Calculations on K2HgBr2O12N2 in Pnnm, No. 58 with r2SCAN yield an electron effective mass along [001] of 0.68 m_e, an electron effective mass along the b axis of 1.8 m_e and a m_e*[100] of 3.8 m_e.